Computed values

[PBEsol+DMFT] NbMnNi2 (I4/mmm, #139): max. long-lived d moment (PM state) = 2.201 μB, maximum equal-time d-shell moment = 2.789 μB
[r²SCAN+rVV10] Ga3AsTe3 (Cm, #8): mean Bader basin volume V_Bader of Ga = 17.8 Å^3, mean Bader basin volume V_Bader of As = 29.4 Å^3, mean Bader basin volume V_Bader of Te = 38.5 Å^3
[r2SCAN] HfTa2W3 (P-3m1, #164): (ρλ)_c = 8.398 10⁻¹⁶ Ω m²
[r²SCAN+rVV10] C21H18O7 (P1): mh* along a = 4.6 mₑ
[r2SCAN] NiPdSi2 (P2_1/m, #11), neutral vacant Ni site (VNi), Ni-rich: defect formation energy = 1.8 eV
[r2SCAN] Ti3AlC4 (Pm-3m, #221): imaginary dielectric function ε2 (interband only) at 0.5 eV = 51, imaginary dielectric function ε2 (interband only) at 0.75 eV = 43, imaginary dielectric function ε2 (interband only) at 1 eV = 21, imaginary dielectric function ε2 (interband only) at 1.25 eV = 18, imaginary dielectric function ε2 (interband only) at 1.5 eV = 16, imaginary dielectric function ε2 (interband only) at 2 eV = 15
[PBEsol] Mg2SbH (P4/nmm, #129): density of states within about 0.2 eV of the Fermi energy = 0.114 states/eV per atom
[r²SCAN+rVV10] simple cubic Bi (Pm-3m): elastic modulus c11 = 154 GPa, elastic modulus c12 = -0.5 GPa, elastic modulus c44 = 20.3 GPa
[r²SCAN+rVV10 with HSE06 band edges] TmNiSb (110) on top of K2S3 (110) (remark: 4f levels left out): valence band discontinuity ΔEv (positive if higher in TmNiSb) = 0.69 eV, conduction band discontinuity ΔEc (positive if higher in TmNiSb) = -1.29 eV
[r²SCAN+SOC] VW3N4 (Pmm2, #25), neutral vacant W site (Va_W) (site 2 of 3), 32-atom host supercell, chemical potentials taken from the elemental phases: defect formation energy = -2.4 eV
[r²SCAN+rVV10] C22H26F4I2N4O2 (P-1, #2): energy above hull (E_hull) = 264 meV/atom, energy of cohesion = 4.64 eV per atom, ρ_calc = 2.01 g cm⁻³, ΔEf with SOC = -0.280 eV per atom
[r2SCAN] Y2P4O13 (C222_1, #20): phonon contribution to the Helmholtz free energy (T = 50 K) = 95 meV/atom, phonon contribution to the Helmholtz free energy (T = 100 K) = 94 meV/atom, phonon contribution to the Helmholtz free energy (T = 200 K) = 85 meV/atom, phonon contribution to the Helmholtz free energy (T = 298 K) = 71 meV/atom, phonon contribution to the Helmholtz free energy (T = 600 K) = -3 meV/atom, phonon contribution to the Helmholtz free energy (T = 1000 K) = -152 meV/atom
[r²SCAN+rVV10] RbYGeSe3 (P2_1/m, #11): electron effective mass along b = 0.15 mₑ, effective electron mass at 4° to the a direction = 1.6 mₑ, electron effective mass me* at 4° from the (001) normal = 21 mₑ
[r²SCAN+rVV10] TlPbPmBr6 (P-31c) (remark: 4f levels left out): calculated minimum vertical gap between the valence and conduction bands = 3.91 eV
[r²SCAN+rVV10] Y4C2Te (R-3m, #166): unscreened Drude ħω_p = 2.07 eV, unscreened plasma energy (minimum over polarisation directions) = 0.94 eV, energy of the lowest plasmon mode = 15.47 eV, solar-weighted absorptance of an optically thick sample = 66 %, luminous transmittance of a 10 nm thick film = 44 %, energy width ΔE of the hyperbolic window = 0.00 eV
[r2SCAN] SrCu3Si (Imma): Fermi-level DOS projected onto Sr 4d orbitals (per eV per Sr atom) = 0.45, Fermi-level DOS projected onto Cu 3d orbitals (per eV per Cu atom) = 0.080, Fermi-level DOS projected onto Si 3p orbitals (per eV per Si atom) = 0.32
[r2SCAN] LaAg2CuF8 (P-1, #2): magnetization M = 0.0 μB per atom
[LDA] CdZn2SSe2 (I-4m2, #119), Bi substitutional on Se (BiSe), substitution level 1/10 (remark: doubtful: it includes the strain energy of another functional's geometry): substitution energy = 3.0 eV
[r2SCAN] Zr2Ag (P4/nmm, #129): imaginary dielectric function ε2 (interband only) at 0.5 eV = 92, imaginary dielectric function ε2 (interband only) at 0.75 eV = 45, imaginary dielectric function ε2 (interband only) at 1 eV = 26, imaginary dielectric function ε2 (interband only) at 1.25 eV = 24, imaginary dielectric function ε2 (interband only) at 1.5 eV = 23, imaginary dielectric function ε2 (interband only) at 2 eV = 18
[PET-OMat-S (machine-learned potential)] rhombohedral barium bismuth oxide, uniaxially strained by -1.6% along [0001]: lowest zone-center optical phonon frequency (negative if imaginary) = 25.74 cm⁻¹
[r²SCAN+rVV10] Y2ScSb2 (P4/mbm, #127): zz component of the Sb electric-field-gradient tensor in its principal axis system = 3.54 ×10²¹ V/m², ηQ(Sb) = 0.88, Sb quadrupolar coupling constant CQ (absolute value) = 46.5 MHz, highest NQR transition frequency for Sb = 12.5 MHz
[r²SCAN+U (on a learned potential's structures, which DFT didn't relax again where its forces were small, with any size correction from that potential's own relaxations)] orthorhombic perovskite scandium chromite (remark: here with no correction for the supercell's size): 3D O vacancy migration barrier = 1.00 eV
[HSE06 + spin-orbit coupling] GaS2 (P-1, #2), p-type conduction: thermopower S with 1e+18 carriers/cm³ at 900 K = 796 μV K⁻¹, thermopower S with 1e+19 carriers/cm³ at 900 K = 598 μV K⁻¹, thermopower S with 1e+20 carriers/cm³ at 900 K = 399 μV K⁻¹, thermopower S with 1e+21 carriers/cm³ at 900 K = 200 μV K⁻¹
[HSE06] ScIrRh6 (Fm-3m, #225), Lu substitutional on Sc (LuSc), substitution level 1/4: density of states within about 0.4 eV of the Fermi energy = 0.616 states/eV per atom
[TASK] ZrRhBi (F-43m), +2% biaxial strain in the (001) plane: calculated direct gap Eg,dir = 1.214 eV
[r2SCAN] Al3Ti4N7 (P3m1, #156): calculated electronic band gap = 0.0 eV
[HSE06] KLiYF5 (P21/c), (11-1) surface, ending in 2 F over K, from the bulk band edges: surface ionization potential = 9.0 eV
[r2SCAN] Pr3Tl5 (Cmcm), (110) surface, ending in Tl over Pr: specific surface energy = 0.8 J m-2
[r²SCAN+rVV10] La3AlTiSe7 (P6_3, #173): hydrostatic pressure coefficient of the energy gap = -17.5 meV/GPa, calculated derivative of the band gap with respect to ln V = 0.91 eV, calculated direct band gap deformation potential ∂Eg,dir/∂ln V = 0.79 eV, volume scaling exponent of the magnetic moment = 0.04, K = 52.1 GPa
[r²SCAN+U] NaMn4FeW2O12 (P1, #1): ρ_calc = 6.24 g cm⁻³, formation energy with respect to competing phases = 38 meV/atom
[r2SCAN] orthorhombic platinum monosilicide (Pnma, #62): DOS at the Fermi level (SOC included) = 0.23 per eV per atom, cohesive energy Ec including the spin-orbit interaction = 5.56 eV per atom
[r2SCAN] zirconium monogermanide (Pnma, #62): slope of ω(P) for the highest-energy phonon = 3.7 cm-1/GPa, −d ln ω_max/d ln V = 1.90, minimum phonon Gruneisen parameter with a low-frequency cutoff of 50 cm-1 = 1.2, volumetric elastic modulus = 132 GPa